First-principles data

Cd₂Zn₄SeS₅ [P1, triclinic], +1% strain applied along the [001] axis / r2SCAN meta-GGA / unit-cell edge length a 6.806 Å / unit-cell parameter b 6.823 Å / cell parameter along the c axis 6.930 Å / D_calc 4.578 g/cm^3 / mean nearest-neighbour distance 2.377 Å / shortest S–neighbor distance in the first coordination shell 2.322 Å
RbKBrI (110) [P4/mmm, tetragonal], 3.5 Å slab / HSE06+D3(BJ) / calculated lowest direct band-gap energy E_dir 4.942 eV
hexagonal TlNiF3 [P63/mmc] / r²SCAN+U / formation energy -2.2 eV atom⁻¹
Cr₂O₃ [R-3c, rhombohedral] / revPBE+D3 / formation energy -1.9 eV atom⁻¹ [experiment: formation enthalpy = -1139.7 kJ/mol (298 K)]